First-principles data

Compound	Symmetry	Theory	Result
MgCd$_3$Zn$_2$O$_6$	P3m1, #156	PET-MAD-S 1.6 (machine-learned potential)	unit cell volume (Z = 1) 167.1 Å³
KMg2Cd2As3	R-3m	HISS	unit cell volume (hexagonal axes) 616.9 Å³; number of formula units Z 3
Ti$_4$HfSiN$_2$	P$\bar{6}$m2, #187	LDA	unit cell volume 103.3 Å³; number of atoms in the cell 8; volume per atom 12.91 Å³
HgBeZnTe$_3$	P3m1, #156	HSE12s	unit cell volume (6 atoms) 172.7 Å³
SnO$_2$ (tin dioxide)	Fddd, #70	r2SCAN	unit cell volume 1103 Å³; number of formula units Z 16
La$_3$Sc$_2$AsS$_6$	Cmc2$_1$, #36	r²SCAN+rVV10	unit cell volume 1185 Å³; number of formula units Z 4; volume per atom 24.69 Å³
AuPS$_2$	Pm, #6	LDA	unit cell volume 82.19 Å³; number of atoms in the cell 4
Li$_2$GeIrO$_6$	Pnn2, #34	HSE06	unit cell volume 196.0 Å³; number of formula units Z 2
Mg$_4$Bi	P$\bar{3}$m1, #164	PET-OMat-S (machine-learned potential)	unit cell volume (Z = 1) 127.0 Å³
Hf$_2$ZrWN$_4$	P3m1, #156	r²SCAN+SOC	unit cell volume (Z = 1) 90.30 Å³; volume per atom 11.29 Å³
Ga3AlP3As	Amm2	PBEsol	unit cell volume (16 atoms) 332.7 Å³
Y$_4$Te$_3$	R$\bar{3}$m, #166	rVV10	unit cell volume (hexagonal axes) 654.6 Å³; number of atoms in the cell 21; volume per atom 31.17 Å³
FeCoNi$_2$Si$_8$	P4mm, #99	GFN1-xTB (tight binding)	unit cell volume 172.1 Å³; number of atoms in the cell 12
BiSb (bismuth antimonide)	R3m, #160	r²SCAN+rVV10	unit cell volume (hexagonal axes) 199.1 Å³; number of atoms in the cell 6
Ba$_2$SeF$_2$	I4/mmm, #139	r2SCAN	unit cell volume (10 atoms) 243.8 Å³
Ni$_3$GeSi$_2$	Pm, #6	SevenNet-0 (machine-learned potential)	unit cell volume 147.2 Å³; number of atoms in the cell 12
KAgMgS2	P2/c	r2SCAN	unit cell volume 254.6 Å³; number of atoms in the cell 10; volume per atom 25.46 Å³
AuCu3-type PuPt$_3$	-	PBEsol	unit cell volume (4 atoms) 67.80 Å³; volume per atom 16.95 Å³
SrFe$_2$F$_7$	C2, #5	PBE+U	unit cell volume 544.4 Å³; number of atoms in the cell 40
TaTi$_2$NiSi$_4$	Pm, #6	PBE	unit cell volume (8 atoms) 115.2 Å³; volume per atom 14.40 Å³
BiBO2F2	P21	HSE06	unit cell volume (12 atoms) 149.8 Å³
SiGe3	R-3m	MACE-MPA-0 (machine-learned potential)	unit cell volume (hexagonal axes) 541.6 Å³; number of atoms in the cell 24
BaCa$_2$MnPHF$_4$	R3m, #160	HSE06	unit cell volume (hexagonal axes) 508.5 Å³; number of formula units Z 3
BaNiZnGe2	F222	LDA	unit cell volume (20 atoms) 382.7 Å³; volume per atom 19.13 Å³